DFT results

| formula | symmetry | functional | result |
|---|---|---|---|
| CeNi3 | R-3m | r2SCAN | unit cell volume (hexagonal axes, Z = 9) 509.8 Å³ |
| MnGaF6 | P2/m, No. 10 | r2SCAN+U | unit cell volume (8 atoms) 106.0 Å³ |
| YScSi2O7 | C2 | r2SCAN | unit cell volume (Z = 2) 267.3 Å³ |
| CoFe | P-6m2, No. 187 | PBEsol | unit cell volume 19.92 Å³; number of formula units Z 1 |
| ScIn2CrS6 | R3, No. 146 | r2SCAN | unit cell volume (hexagonal axes) 617.4 Å³; number of atoms in the cell 30; volume per atom 20.58 Å³ |
| Mo5As2P3 | P-6m2, No. 187 | N12 | unit cell volume 144.5 Å³; number of formula units Z 1 |
| Ag3Cd | P6_3/mmc, No. 194 | MACE-MPA-0 (machine-learned potential) | unit cell volume (Z = 2) 150.0 Å³ |
| SnGe15 | P3m1, No. 156 | GFN1-xTB (tight binding) | unit cell volume (16 atoms) 396.1 Å³ |
| Bi2ZnZrO6 | P2_1/c, No. 14 | r2SCAN+rVV10 | unit cell volume (Z = 4) 542.4 Å³ |
| AgSn3 | P4/mmm, No. 123 | r2SCAN | unit cell volume 98.55 Å³; number of atoms in the cell 4 |
| YZrNO2 | I2_12_12_1, No. 24 | MACE-MPA-0 (machine-learned potential) | unit cell volume (Z = 4) 274.4 Å³ |
| LaYScAlO6 | P4_2/n, No. 86 | r2SCAN | unit cell volume (40 atoms) 467.2 Å³ |
| MoRu2Ni | P-6m2 | r2SCAN | unit cell volume (Z = 1) 53.85 Å³ |
| CsInCl3 | I4/m, No. 87 | optB86b-vdW | unit cell volume 3151 Å³; number of formula units Z 20; volume per atom 31.51 Å³ |
| GaAlP2 | P3m1, No. 156 | PBEsol | unit cell volume 81.18 Å³; number of atoms in the cell 4 |
| LaCaAuAg | F-43m, No. 216 | HISS | unit cell volume (16 atoms) 423.1 Å³; volume per atom 26.44 Å³ |
| Y6AuP2Se3 | C2/m, No. 12 | r2SCAN | unit cell volume 576.5 Å³; number of atoms in the cell 24 |
| SrCaP2 | P-62m | r2SCAN | unit cell volume 315.1 Å³; number of atoms in the cell 12; volume per atom 26.26 Å³ |
| ScBiFe2O6 | P4/mmm, No. 123 | PET-OMat-S (machine-learned potential) | unit cell volume 116.8 Å³; number of formula units Z 1 |
| In2GaP2As | Imm2, No. 44 | PET-OMAD-S+D3(BJ) (machine-learned potential) | unit cell volume (12 atoms) 284.5 Å³ |
| K2LaTlI6 | R3 | PBEsol | unit cell volume (hexagonal axes) 1419 Å³; number of formula units Z 3 |
| PdCuPO | P4/nmm, No. 129 | MACE-MPA-0 (machine-learned potential) | unit cell volume 124.2 Å³; number of atoms in the cell 8 |
| LaZrGe | Fmmm, No. 69 | PBEsol | unit cell volume 585.2 Å³; number of formula units Z 8 |
| CuBS2 | P4_12_12, No. 92 | r2SCAN+rVV10 | unit cell volume 234.1 Å³; number of atoms in the cell 16; volume per atom 14.63 Å³ |